Calculated properties

## TlAg2RhCl8 (P2/m, #10)
r2SCAN+rVV10 shifted to the HSE06 gap results
RI (long-wavelength limit): 2.42
optical dielectric constant: 5.83
refractive index n (λ = 589 nm): 3.18
optical anisotropy Δn in the long-wavelength limit: 0.337
Δn(589 nm): 1.215
direct absorption edge (α = 1 μm⁻¹): 2.06 eV

## Gd2SiO5 (C2/c)
r²SCAN results
hull distance: 0.0 meV atom⁻¹
cohesive energy of the solid: 6.94 eV/atom
mass density: 6.32 g cm⁻³
measured: Gd2SiO5 (P21/c): density = 6.71 g/cm³ (298 K, Ce-activated)

## Co8NiAg (P3m1)
r²SCAN results
enthalpy of formation: 0.11 eV/atom

## CoSbO2Br (P2_1/m, #11)
r2SCAN+U+rVV10 results
calculated minimum vertical gap between the valence and conduction bands: 2.54 eV
calculated band gap with SOC: 2.49 eV

## Rb2SrThS4 (P2/m, #10), niobium on the thorium site
HSE06 results
(+/0) charge transition level above the VBM: 1.44 eV
(+/0) charge transition level below the CBM: 1.77 eV
(0/−) charge transition level above the VBM: 2.54 eV
(0/−) charge transition level below the CBM: 0.67 eV

## RaGeF6 (R-3, #148)
r²SCAN results
per-atom electron population of the occupied Ge(4s) states: 0.5
germanium 4s band centre (filled states only, valence band top at zero): -6.31 eV
per-atom electron population of the occupied Ge(4p) states: 0.7
germanium 4p band centre (filled states only, valence band top at zero): -3.55 eV
per-atom electron population of the occupied F(2p) states: 5.7
fluorine 2p band centre (filled states only, valence band top at zero): -1.52 eV

## Ti3O (P-31c, #163), isolated Co solute atom
r²SCAN results
remark: it replaces Ti
E_sol at the solubility limit: 2.13 eV
solute relaxation volume: -1.5 Å³ per solute atom
impurity magnetic moment: 1.6 μB

## Sc2AuZn (Pmmn, #59)
r²SCAN results
spectral reflectance R(λ) at 450 nm: 42 %
spectral reflectance R(λ) at 550 nm: 41 %
spectral reflectance R(λ) at 633 nm: 45 %
spectral reflectance R(λ) at 650 nm: 46 %

## TmRh3B2 (P6/mmm)
r²SCAN results
interband ε_2 at 0.5 eV: 52
interband ε_2 at 0.75 eV: 36
interband ε_2 at 1 eV: 28
interband ε_2 at 1.25 eV: 25
interband ε_2 at 1.5 eV: 24
interband ε_2 at 2 eV: 15

## Ba3Ag4Ga2 (C2/m)
r²SCAN results
ρλ figure of merit along the worst transport axis: 33.7 ×10⁻¹⁶ Ω m²
degree of transport spin polarisation: -23 %

## Co2ZnSn (I4/mmm, #139)
vdW-DF results
net magnetic moment μ: 0.11 Bohr magnetons per atom

## rhombohedral KLuS2(0001) on orthorhombic Ta3N5(001)
r2SCAN+rVV10 with HSE06 band edges results
valence band offset (film relative to the substrate): 0.11 eV
conduction band offset (film relative to the substrate): 1.16 eV

## BaMgAg2In2 (P-3m1, #164)
r²SCAN results
lattice parameter a: 4.770 angstrom
unit-cell edge length c: 8.107 angstrom

## CuBe2AlTe4 (I-42m, #121)
strained cells' levels (r2SCAN, without spin-orbit coupling) results
electron deformation potential: 1.6 eV

## V3C2 (P4/mbm, #127)
r2SCAN-L results
density of states N(E) averaged over approximately E_F ± 0.4 eV: 0.520 states/eV per atom

## HfCoNiSi3 (R3m, #160)
r²SCAN results
mean atomic volume: 14.4 Å3/atom

## ZrTi2Ni6 (P-1, #2)
r²SCAN results
Zr-site V_zz: -4.63 ×10²¹ V/m²
EFG asymmetry parameter η at the Zr site: 0.42
Zr quadrupolar coupling constant C_Q (absolute value): 19.7 MHz
Zr NQR frequency ν_NQR (highest line): 5.72 MHz
Ti-site V_zz: 1.33 ×10²¹ V/m²
EFG asymmetry parameter η at the Ti site: 0.94

## Ba2Pd6InAl (C2/m)
r²SCAN results
L*: 78
color coordinate a*: -2
yellowness (b*): -1
CIELAB chroma C*: 2

## SnSe5 (C2/m, #12)
r2SCAN+rVV10 results
elastic tensor component C11: 32.5 GPa
elastic tensor component C12: 13.8 GPa
elastic tensor component C13: 15.0 GPa
elastic tensor component C22: 104 GPa
elastic tensor component C23: 31.4 GPa
elastic tensor component C33: 91.8 GPa

## Pt2Mo-type VNi2 (Immm), (110) surface, ending in VNi2 over VNi2
r²SCAN results
surface energy: 2.52 J/m²

## AgInO(AsO4) (Pnma, #62), non-spin-polarized
r2SCAN+rVV10 results
mass density: 5.79 g cm⁻³
cohesive energy of the solid: 4.12 eV/atom
D(E_F): 0.315 per eV per atom

## BaSbO3 (R-3, #148)
rev-vdW-DF2 results
remark: doubtful: it includes the strain energy of another functional's geometry
enthalpy of formation: -2.26 eV/atom

## 1T-ZrTe2, uniaxially strained by +2% along [11-20]
r2SCAN+D3(BJ) results
softest optical mode frequency at q = 0 (negative if unstable): 104.1 cm^-1

## Ba2AuSb, (110)-oriented slab, film thickness ~12 Å, plane indexed on the ordered lattice, Bi replacing the outermost Sb atoms
PBEsol+D3 results
EA: 2.74 eV